TiMoFe [No. 74] by r2SCAN => volume of the conventional unit cell (Z = 4) 172.7 Å³, volume per atom 14.39 Å³
CaYLi2Sn2 [P-3m1] by SOGGA => cell volume V 140.1 Å³, number of formula units Z 1
In$_{2}$ZnSnSe$_{4}$ [No. 121] by LDA => cell volume V (Z = 2) 386.7 Å³
YSc$_{3}$Ge$_{8}$ [No. 21] by PBEsol => cell volume V 473.0 Å³, number of formula units Z 2, volume per atom 19.71 Å³
HfMoCN [No. 156] by r2SCAN => volume of the conventional unit cell 44.64 Å³, number of atoms in the cell 4
Ca$_{2}$CdPAs [No. 36] by PET-MAD-S 1.6 (machine-learned potential) => unit cell volume (20 atoms) 491.2 Å³
Ag$_{2}$H$_{2}$OS [No. 6] by PBE+U (remark: doubtful: it relaxed to a cell whose proportions differ from the given one's by over 8%) => unit cell volume (6 atoms) 92.48 Å³, volume per atom 15.41 Å³
BaYAuTeSe$_{2}$ [No. 63] by r²SCAN+rVV10 => cell volume V 692.2 Å³, number of formula units Z 4
LaCuO2 [Pa-3] by r²SCAN+U => cell volume (Z = 4) 237.0 Å³
CoInNi [No. 156] by PBEsol => cell volume V (Z = 1) 42.04 Å³
Hf2PdZn [P4/mmm] by r2SCAN => cell volume (Z = 1) 71.48 Å³
YIn2GaO6 [R3] by r2SCAN => cell volume (hexagonal axes) 367.3 Å³, number of atoms in the cell 30, volume per atom 12.24 Å³